TiSi₂O₆ (C222, orthorhombic) was studied in DFT (r2SCAN), where its unit cell volume (18 atoms) equals 280.2 Å³. MoSeS (Cm) was studied in DFT (r2SCAN), where its unit cell volume (Z = 4) equals 245.2 Å³. Within DFT (LDA), sodium niobate (NaNbO₃) (Amm2, orthorhombic) is found to have a unit cell volume (Z = 2) of 121.1 Å³. Within r2SCAN+rVV10, Y₄AsP₂ (R3̄m, rhombohedral) is found to have a unit cell volume (hexagonal axes) of 534.7 Å³, a number of formula units Z of 3 and a volume per atom of 25.46 Å³. Within DFT (r2SCAN), Ni4CuSn2Sb (I4/mmm) is found to have a unit cell volume of 263.2 Å³, a number of formula units Z of 2 and a volume per atom of 16.45 Å³. Sr₂H₂Te (P3̄m1, trigonal) was studied in DFT (r2SCAN), where its unit cell volume equals 127.3 Å³ and its number of atoms in the cell equals 5. ordered In₀.₅Ga₀.₅AlSe₃ (R3, rhombohedral) was studied in LAK, where its unit cell volume (hexagonal axes) equals 681.0 Å³ and its number of atoms in the cell equals 30. Within DFT (r2SCAN), CuSiO (P1) is found to have a unit cell volume (Z = 26) of 1077 Å³. CdTiSiO₅ (C2/c, monoclinic) was studied in DFT (r2SCAN), where its unit cell volume equals 365.1 Å³ and its number of formula units Z equals 4. AgZn₂AlTe₄ (P4̄2m, tetragonal) was studied in r2SCAN+rVV10, where its unit cell volume (Z = 1) equals 233.4 Å³. Within DFT (r2SCAN), Li₄RhO₄ (P1̄, triclinic) is found to have a unit cell volume of 91.26 Å³ and a number of atoms in the cell of 9. NbI₂Br₂ (P1̄, triclinic) was studied in r2SCAN+D4, where its unit cell volume (Z = 2) equals 338.8 Å³ and its volume per atom equals 33.88 Å³.